Within DFT (PBE), Sb2BiBrI2 (space group P21) is found to have a volume of the unit cell (12 atoms) of 459.3 Å³.

Within r2SCAN meta-GGA, Al6ON3 (space group P3m1) is found to have a volume of the unit cell of 943.2 Å³, a number of atoms in the cell of 80 and a volume per atom of 11.79 Å³.

copper germanium selenide (Cu2GeSe3) (space group Cm) was studied in SevenNet-l3i5 (machine-learned potential), where its volume of the unit cell equals 538.1 Å³ and its number of atoms in the cell equals 24.

Within r2SCAN+rVV10, GeH2I2 (space group C2/m) is found to have a volume of the unit cell of 279.2 Å³, a number of atoms in the cell of 10 and a volume per atom of 27.92 Å³.

Within r2SCAN meta-GGA, CaTiF5 (space group C2/c) is found to have a volume of the unit cell of 416.9 Å³, a number of formula units Z of 4 and a volume per atom of 14.89 Å³.

Ti3Co2RuSi3 (space group Amm2) was studied in SG4, where its volume of the unit cell equals 235.0 Å³ and its number of formula units Z equals 2.

Within DFT-LDA, InGa3N3As (space group P3m1) is found to have a volume of the unit cell (8 atoms) of 117.4 Å³ and a volume per atom of 14.67 Å³.

Within r2SCAN+rVV10, Na6MnTe4 (space group P63mc) is found to have a volume of the unit cell (Z = 2) of 659.8 Å³.

Within r2SCAN meta-GGA, TiNi6Si (space group P4/mmm) is found to have a volume of the unit cell of 87.04 Å³, a number of formula units Z of 1 and a volume per atom of 10.88 Å³.

Within AM05, AuZn (space group R-3m) is found to have a volume of the unit cell (hexagonal axes) of 91.68 Å³ and a number of formula units Z of 3.

MgZnSn2Sb4 (space group I-4) was studied in PET-OMAD-S (machine-learned potential), where its volume of the unit cell (48 atoms) equals 1563 Å³.

Within HSE06 hybrid DFT, MgCdTe2 (space group P-3m1) is found to have a volume of the unit cell of 327.1 Å³ and a number of formula units Z of 3.